BaCoInO4 (P21); r²SCAN+U; maximum local moment m_max 2.76 Bohr magnetons; saturation magnetic polarisation J_s 0.00 T; ferromagnetic stabilization energy relative to the lowest competing magnetic order -123 meV per magnetic atom
Ba4Sn11RuO16 (No. 1); HSEsol; maximum local moment m_max 1.17 Bohr magnetons; saturation magnetic polarisation J_s 0.00 T